DFT results

Calculations on antiperovskite Ca3SnO (Pm-3m) with HSE06 hybrid DFT yield a formation enthalpy of -1.7 eV/atom.
With r2SCAN meta-GGA, we obtain for Zr2TiMoSi2 (P-4m2) a formation enthalpy of -0.8 eV/atom.